- tetragonal samarium iron germanide SmFe₂Ge₂ (I4/mmm): r²SCAN, quasi-harmonic to first order, at constant pressure, with the electrons' part, if any heat capacity at constant pressure at 300 K by r2SCAN 121.0 J/(mol K)
- trigonal VMo₂Se₂Te₄ (P3m1): PBEsol+DMFT electronic heat capacity coefficient γ 26.019 mJ/(mol K²)
- LuInN2 (I41/amd): GGA-PBEsol lowest optical phonon at the zone centre (negative if imaginary) 117.6 cm⁻¹, mean linear thermal expansion coefficient at 300 K 9.248 10⁻⁶/K, thermal expansion coefficient across the c axis at 300 K 9.732 10⁻⁶/K, thermal expansion coefficient along the c axis at 300 K 8.281 10⁻⁶/K, mean Grüneisen parameter at 300 K 1.862, heat capacity at constant pressure at 300 K 85.00 J/(mol K)
- Ta3VGe2C2 (P3m1): r²SCAN energy above hull 21 meV/atom, cohesive energy 6.96 eV/atom, states at Fermi level 0.35 per eV per atom, unenhanced Sommerfeld coefficient 6.64 mJ/(mol K²), density 11.67 g/cm³, formation energy with spin-orbit coupling -0.519 eV/atom
- tetragonal calcium nickel cobalt oxide Ca₂NiCoO₆ (I4/m): r²SCAN+U energy above hull 114 meV/atom, states at Fermi level 0.17 per eV per atom, unenhanced Sommerfeld coefficient 4.0 mJ/(mol K²), density 4.70 g/cm³
- orthorhombic Cs₂PO₃F (Pnma): r²SCAN vibrational entropy (50 K) 46.9 J/(mol K), vibrational entropy (100 K) 102.9 J/(mol K), vibrational entropy (200 K) 175.0 J/(mol K), vibrational entropy (298 K) 225.4 J/(mol K), vibrational entropy (600 K) 328.3 J/(mol K), vibrational entropy (1000 K) 411.6 J/(mol K)
- monoclinic strontium indium arsenide Sr₃In₂As₄ (C2/c): r²SCAN+rVV10 vibrational entropy (50 K) 55.8 J/(mol K), vibrational entropy (100 K) 150.3 J/(mol K), vibrational entropy (200 K) 283.5 J/(mol K), vibrational entropy (298 K) 369.0 J/(mol K), vibrational entropy (600 K) 522.9 J/(mol K), vibrational entropy (1000 K) 636.3 J/(mol K)
- G-phase Ti₆Co₁₆Si₇: r²SCAN energy above hull 69 meV/atom, cohesive energy 5.24 eV/atom, states at Fermi level 0.51 per eV per atom, unenhanced Sommerfeld coefficient 35.1 mJ/(mol K²), density 6.97 g/cm³
- orthorhombic platinum rhodium telluride PtRh₂Te₂ (Ibam): r²SCAN energy above hull 67 meV/atom, cohesive energy 4.48 eV/atom, states at Fermi level 0.30 per eV per atom, unenhanced Sommerfeld coefficient 3.50 mJ/(mol K²), density 11.58 g/cm³, formation energy with spin-orbit coupling -0.230 eV/atom
- hexagonal lutetium gallium oxide LuGaO₃ (P6₃cm): r²SCAN isochoric heat capacity (50 K) 14.0 J/(mol K), isochoric heat capacity (100 K) 38.0 J/(mol K), isochoric heat capacity (200 K) 76.5 J/(mol K), isochoric heat capacity (298 K) 96.5 J/(mol K), isochoric heat capacity (600 K) 116.5 J/(mol K), isochoric heat capacity (1000 K) 121.5 J/(mol K)
- orthorhombic cobalt nickel palladium arsenide CoNiPd₂As₂ (Ibam): r²SCAN energy above hull 20 meV/atom, cohesive energy 4.18 eV/atom, states at Fermi level 0.41 per eV per atom, unenhanced Sommerfeld coefficient 5.76 mJ/(mol K²), density 9.57 g/cm³
- 1T-VSe2 (P-3m1), at 0.5 GPa: PBEsol+DMFT electronic heat capacity coefficient γ 11.631 mJ/(mol K²)
- monoclinic intermetallic La₈Ru₃Ir₂ (C2/m): r²SCAN energy above hull 36 meV/atom, cohesive energy 5.40 eV/atom, states at Fermi level 0.34 per eV per atom, unenhanced Sommerfeld coefficient 10.3 mJ/(mol K²), density 7.64 g/cm³, formation energy with spin-orbit coupling -0.420 eV/atom
- ErNiGe3 (Cmmm): r²SCAN energy above hull 0.0 meV/atom, states at Fermi level 0.25 per eV per atom, unenhanced Sommerfeld coefficient 2.90 mJ/(mol K²), density 8.41 g/cm³
- hexagonal lithium nickel silicide LiNi₆Si₆ (P6/mmm): r²SCAN energy above hull 8 meV/atom, cohesive energy 4.89 eV/atom, states at Fermi level 0.22 per eV per atom, unenhanced Sommerfeld coefficient 6.8 mJ/(mol K²), density 5.75 g/cm³; vs observed: density = 5.5 g/cm³
- bulk CoSn₃: r²SCAN volume change on forming from the elements -11.57 %, heat of formation -1.16 kJ/mol, energy above competing phases 1.16 kJ/mol
- CoPt2Te6 (C2/m): r²SCAN+rVV10 energy above hull 44 meV/atom, cohesive energy 3.90 eV/atom, states at Fermi level 0.33 per eV per atom, unenhanced Sommerfeld coefficient 6.93 mJ/(mol K²), density 8.60 g/cm³, formation energy with spin-orbit coupling -0.305 eV/atom
- orthorhombic intermetallic V₂Pt (Fmmm): PBEsol+DMFT electronic heat capacity coefficient γ 12.948 mJ/(mol K²)
- tetragonal strontium ruthenium oxide Sr₃Ru₂O₇ (I4/mmm), -2% isotropic strain within the (110) plane: PBEsol+DMFT electronic heat capacity coefficient γ 67.97 mJ/(mol K²); vs observed: unstrained Sr3Ru2O7 (Ccce): Sommerfeld coefficient = 220 mJ/(mol K²) (zero magnetic field, low-temperature C/T)
- monoclinic K₂SmP₂S₇ (C2): r²SCAN+rVV10 isochoric heat capacity (50 K) 85 J/(mol K), isochoric heat capacity (100 K) 162 J/(mol K), isochoric heat capacity (200 K) 232 J/(mol K), isochoric heat capacity (298 K) 260 J/(mol K), isochoric heat capacity (600 K) 288 J/(mol K), isochoric heat capacity (1000 K) 295 J/(mol K)
- glassy Sn₂₄In₈.₆Zn₃.₂O₆₄.₂: r²SCAN+rVV10 (remark: a learned potential made the glass) vibrational entropy at 300 K 2.45 k_B per atom, zero-point energy 66.4 meV/atom
- Ce2Ni7-type La₂Ni₇: r²SCAN energy above hull 0.0 meV/atom, cohesive energy 4.75 eV/atom, states at Fermi level 0.68 per eV per atom, unenhanced Sommerfeld coefficient 14.40 mJ/(mol K²), density 8.66 g/cm³; vs observed: density = 8.36 g/cm³ (Ce2Ni7 type, X-ray density, X-ray powder diffraction)
- ZrRh2Cu (P4/mmm): r²SCAN energy above hull 0.0 meV/atom, cohesive energy 5.77 eV/atom, states at Fermi level 0.72 per eV per atom, unenhanced Sommerfeld coefficient 6.76 mJ/(mol K²), density 10.15 g/cm³
- Y5GeS5 (C2/m): r²SCAN energy above hull 0.0 meV/atom, cohesive energy 5.73 eV/atom, states at Fermi level 0.19 per eV per atom, unenhanced Sommerfeld coefficient 4.8 mJ/(mol K²), density 4.26 g/cm³